formula & symmetry & theory & result \\
\hline
Ba2In6BiSb & Amm2 & PBEsol & cell volume V (20 atoms) 627.2 Å³ \\
Tl2Ga2SeTe3 & Pma2 & PET-OMAD-S (machine-learned potential) & cell volume V 456.3 Å³; number of atoms in the cell 16 \\
C2H18CdN2O12S2 & P-1 & PET-OMat-S+D3(BJ) (machine-learned potential) & cell volume V (Z = 1) 333.9 Å³ \\
Ca10CoCr9O40 & I-4m2 & r²SCAN+U & cell volume V 1637 Å³; number of formula units Z 2 \\
Y5Ga2Ge2 & Cm & r2SCAN & cell volume V (18 atoms) 436.5 Å³; volume per atom 24.25 Å³ \\
KF & Fm-3m & optB88-vdW & cell volume V (Z = 4) 150.3 Å³ \\
InAlPAs & P2221 & LDA & cell volume V 187.0 Å³; number of formula units Z 2 \\
KCu2Te2 & I4/mmm & r2SCAN & cell volume V (Z = 2) 257.7 Å³ \\